Ni(111) on Ta-ended Ta2N(10−11) (ε-Fe2N structure); r²SCAN+rVV10 (remark: this method failed its lab check); interfacial cleavage energy: 4.83 J m⁻²; adhesion work (no more than twice the surface energy of the metal): 4.83 J m⁻²; equilibrium contact angle: 17 °
ZnF2(101)/RbErS2(10-14) stack, coincidence cell 2; r²SCAN+rVV10; work of separation (WoS): 0.796 J m⁻²; shortest interatomic distance across the interface: 2.17 angstrom; dipole-induced potential shift at the interface: 1.06 eV
Ta4N5(001)/CdTe(110) stack; r²SCAN+rVV10 (remark: this method failed a lab check: work of separation); work of separation (WoS): 0.653 J m⁻²
interface between Zn(0001) and Li2SiO3(100); r²SCAN+rVV10 (remark: this method failed a lab check: a work of adhesion's change between two substrates); interfacial cleavage energy: 0.44 J m⁻²; adhesion work (no more than twice the surface energy of the metal): 0.44 J m⁻²; equilibrium contact angle: 104 °
Bi12GeO20(100)/TaON(100) stack; r²SCAN+rVV10; work of separation (WoS): 1.18 J m⁻²; shortest interatomic distance across the interface: 1.83 angstrom; dipole-induced potential shift at the interface: -1.44 eV
CuInS2(110)/Sb2S3(100) stack; r²SCAN+rVV10; work of separation (WoS): 0.36 J m⁻²; shortest interatomic distance across the interface: 2.91 angstrom; dipole-induced potential shift at the interface: 0.65 eV
interface between In(101) and C49-structured TiSi2(111); r²SCAN+rVV10; interfacial cleavage energy: 1.39 J m⁻²; adhesion work (no more than twice the surface energy of the metal): 1.03 J m⁻²; equilibrium contact angle: 0 °; interfacial spacing d: 1.99 angstrom
P6/mmm BaAg5(10-10) on Cmcm ZrSi2(001); r²SCAN+rVV10; work of separation (WoS): 1.80 J m⁻²; shortest interatomic distance across the interface: 2.43 angstrom; ΔΦ (BaAg5 relative to ZrSi2): -0.22 eV